Computed values

RhNi₇ [Fm3̄m] by DFT (PBEsol) (remark: doubtful) → net magnetic moment per f.u. 5.06 μ_B
InAlCl₄ [P2₁/c] by DFT (r2SCAN) → net magnetic moment per f.u. 0.00 μ_B
HfPd [Cmcm] by DFT (r2SCAN) → net magnetic moment per f.u. 0.00 μ_B
TlUO₃ [Pm3̄m] by DFT (r2SCAN) → net magnetic moment per f.u. 0.00 μ_B
FeIr₂Rh [Pmm2] by rev-vdW-DF2 (remark: not the ground state) → net magnetic moment per f.u. 2.12 μ_B
Ti₃NbN₄ [Pmm2] by GAM (remark: another spin order may be lower) → net magnetic moment per f.u. 1.80 μ_B
calcium magnesium oxide [P4̄m2] by hybrid DFT (HSE06) → net magnetic moment per f.u. 0.00 μ_B
Rb₂K(CO₃)F [C2] by DFT (r2SCAN) → net magnetic moment per f.u. 0.00 μ_B
VCu6Sn6 [Cmmm] by DFT (PBE) → net magnetic moment per f.u. 0.00 μ_B
VWO₄ [Pmc2₁] by hybrid DFT (HSE06) (remark: another spin order may be lower) → net magnetic moment per f.u. 2.00 μ_B
Mn2Pd3 [I4/mmm] by TM (remark: not the ground state) → net magnetic moment per f.u. 9.10 μ_B
La₂FeAlO₆ [C2/m] by r2SCAN0 (remark: another spin order may be lower) → net magnetic moment per f.u. 5.0 μ_B
CuMg₅Cl₁₂ [C2/m] by r2SCAN+U+rVV10 → net magnetic moment per f.u. 1.00 μ_B
cesium hydrogen sulfide [P4/nmm] by r2SCAN+rVV10 → net magnetic moment per f.u. 0.00 μ_B
wurtzite AlAs [P63mc] by HSE06+D3 → net magnetic moment per f.u. 0.00 μ_B
Rh5Ni [P-3m1] by DFT (PBEsol) (remark: another spin order may be lower) → net magnetic moment per f.u. 0.66 μ_B